| Crystal | Symmetry | System | Method | Remark | Result |
|---|---|---|---|---|---|
| Rb5H4Cl | #71 | - | DFT (r2SCAN) | doubtful | hole mass (harmonic mean over directions) 1.721 m_e |
| ordered Cd0.25Hg0.25Zn0.5Te0.75Se0.25 | #8 | - | Stillinger-Weber (force field) | - | transverse speed of sound in a polycrystal 1.817 km/s; elastic Debye temperature 196.0 K |
| PbSnS2 | Pmc21 | - | perturbation theory (r2SCAN) | - | electronic permittivity, as AMSET was given it 11.9 |
| Rb2LiVTe4 | Fddd | - | r2SCAN+rVV10 | - | field gradient Vzz (Te) 6.75 ×10²¹ V/m²; field gradient's asymmetry (Te) 0.30 |
| CrNi3 | Pmmn | - | TM | - | net magnetic moment 0.25 μB/atom |
| TaMo4S10(010) slab | #1 | terminated by 5 S, with TaMo4 beneath | r2SCAN+rVV10 | - | mean surface energy 0.22 J/m²; cleavage energy 27.3 meV/Å²; mean tensile surface stress averaged over directions 0.1 N/m |
| HfZrBiP | #186 | - | DFT (r2SCAN) | - | field gradient Vzz (Hf) -4.08 ×10²¹ V/m²; field gradient's asymmetry (Hf) 0.00; quadrupole coupling size (Hf) 332 MHz; highest NQR line (Hf) 71.2 MHz; field gradient Vzz (Zr) -1.27 ×10²¹ V/m²; field gradient's asymmetry (Zr) 0.00 |
| AuSeO4 | P-1 | - | r2SCAN+rVV10 | - | hole mass (at 19° from a) 1.6 m_e; hole mass (at 14° from [110]) 12 m_e; hole mass (at 7° from the normal to the ab plane) 27 m_e |